First-principles data

compound, space group, functional, result
Gd2Te4O11, C2/c, r2SCAN, elastic constant (C44) 39.5 GPa; elastic constant (C55) 46.9 GPa; elastic constant (C66) 48.4 GPa; elastic constant (C15) -17.9 GPa; elastic constant (C25) -10.4 GPa; elastic constant (C35) -21.8 GPa
C7H14ClNO6, "P-1, No. 2", r2SCAN+rVV10, elastic constant (C24) -1.3 GPa; elastic constant (C25) -2.3 GPa; elastic constant (C26) 3.2 GPa; elastic constant (C34) 2.0 GPa; elastic constant (C35) -5.2 GPa; elastic constant (C36) 3.0 GPa
LaSbAs2, "Cm, No. 8", r2SCAN+rVV10, elastic constant (C46) -4.6 GPa
BaYbCdSb2, "Cmc2_1, No. 36", r2SCAN+rVV10, elastic constant (C11) 86.4 GPa; elastic constant (C12) 39.5 GPa; elastic constant (C13) 21.9 GPa; elastic constant (C22) 70.9 GPa; elastic constant (C23) 14.6 GPa; elastic constant (C33) 69.1 GPa
FeSiP6, "C2/m, No. 12", r2SCAN, elastic constant (C46) -4.0 GPa
C18H20CuN2O4, P-1, r2SCAN+rVV10, elastic constant (C45) -0.1 GPa; elastic constant (C46) -3.2 GPa; elastic constant (C56) 1.0 GPa
CuH10C10P2O2I, C2, r2SCAN+rVV10, elastic constant (C11) 19.9 GPa; elastic constant (C12) 10.2 GPa; elastic constant (C13) 9.4 GPa; elastic constant (C22) 17.0 GPa; elastic constant (C23) 9.6 GPa; elastic constant (C33) 19.4 GPa
Al10Si2O19, "Cmc2_1, No. 36", r2SCAN, elastic constant (C44) 74.3 GPa; elastic constant (C55) 104 GPa; elastic constant (C66) 84.5 GPa
C14H14MnN10, "P-1, No. 2", r2SCAN+rVV10, elastic constant (C45) -1.6 GPa; elastic constant (C46) 1.2 GPa; elastic constant (C56) -1.5 GPa
Sr6Sb3P, P21/c, r2SCAN+rVV10, elastic constant (C46) -1.7 GPa
TiNbFe4, "F-43m, No. 216", r2SCAN, elastic constant (C11) 260 GPa; elastic constant (C12) 107 GPa; elastic constant (C44) 108 GPa
V3W, "Immm, No. 71", r2SCAN, elastic constant (C11) 338 GPa; elastic constant (C12) 166 GPa; elastic constant (C13) 164 GPa; elastic constant (C22) 289 GPa; elastic constant (C23) 216 GPa; elastic constant (C33) 277 GPa